V$_2$AlC (0001) on top of Sr$_3$BiN (110) by r²SCAN+rVV10 (remark: this method failed a lab check: work of separation) -> ideal work of separation (W$_{sep}$) 0.99 J/m2
MgO (100) on top of CuBSe$_2$ (110) by r²SCAN+rVV10 -> ideal work of separation (W$_{sep}$) 0.290 J/m2, d$_{min}$ (film–substrate) 2.89 Å, interfacial dipole -0.160 eV
Sr$_2$Nb$_5$O$_9$ (001) on top of Ti$_2$N (110) by r²SCAN+rVV10 -> ideal work of separation (W$_{sep}$) 3.07 J/m2, d$_{min}$ (film–substrate) 1.93 Å, contact potential difference -0.515 eV
MgO (100) on top of MnO$_2$ (100) by r²SCAN+rVV10 -> ideal work of separation (W$_{sep}$) 0.847 J/m2, d$_{min}$ (film–substrate) 2.15 Å, interfacial dipole -1.63 eV
YNi$_2$ (111) on top of SiSe$_2$ (010) by r²SCAN+rVV10 (remark: this method failed a lab check: work of separation) -> ideal work of separation (W$_{sep}$) 2.31 J/m2
Tl(0001) on NiSi(210) (MnP structure) by r²SCAN+rVV10 -> separation work 1.56 J/m2, W$_{ad}$ (capped at 2γ_metal) 0.94 J/m2, Young–Dupré contact angle 0 °, interfacial spacing d 1.98 Å
P-3m1 HfS2(0001) on Fm-3m SrS(100) by r²SCAN+rVV10 -> ideal work of separation (W$_{sep}$) 0.359 J/m2, d$_{min}$ (film–substrate) 3.39 Å, interfacial dipole 0.572 eV
Ti$_2$C (111) on top of Ag$_2$SeO$_4$ (001) by r²SCAN+rVV10 (remark: this method failed a lab check: work of separation) -> ideal work of separation (W$_{sep}$) 6.31 J/m2
Ge (111) on top of CaCrO$_4$ (100) by r²SCAN+rVV10 -> ideal work of separation (W$_{sep}$) 0.909 J/m2, d$_{min}$ (film–substrate) 1.88 Å, interfacial dipole -0.607 eV
orthorhombic BiVO$_4$ (010) on top of ScNbO$_4$ (010) by r²SCAN+rVV10 -> ideal work of separation (W$_{sep}$) 1.36 J/m2, d$_{min}$ (film–substrate) 2.25 Å, interfacial dipole 0.0816 eV
I4/mcm SrS2(001) on F-43m GaN(100) by r²SCAN+rVV10 -> ideal work of separation (W$_{sep}$) 3.24 J/m2, d$_{min}$ (film–substrate) 1.76 Å, interfacial dipole -1.86 eV
β-W (110) on top of ScAlN$_2$ (110) [wurtzite (10-10)], fit 2 by r²SCAN+rVV10 (remark: this method failed a lab check: work of separation) -> ideal work of separation (W$_{sep}$) 3.47 J/m2
P63/mmc MoS2(0001) on P42/mnm TiO2(101) by r²SCAN+rVV10 -> ideal work of separation (W$_{sep}$) 0.376 J/m2, d$_{min}$ (film–substrate) 2.97 Å, interfacial dipole -0.172 eV
Hf$_5$Al$_3$N (10$\bar{1}$0) on top of V$_3$Si (110) by r²SCAN+rVV10 -> ideal work of separation (W$_{sep}$) 4.12 J/m2, d$_{min}$ (film–substrate) 2.49 Å, contact potential difference 0.83 eV
P4/nmm LaCuOSe(100) on P63/mmc WSe2(0001) by r²SCAN+rVV10 -> ideal work of separation (W$_{sep}$) 0.427 J/m2, d$_{min}$ (film–substrate) 3.30 Å, interfacial dipole -0.187 eV
AlN (11$\bar{2}$0) on top of BiTaO$_4$ (010) by r²SCAN+rVV10 -> ideal work of separation (W$_{sep}$) 1.66 J/m2, d$_{min}$ (film–substrate) 1.87 Å, interfacial dipole 2.19 eV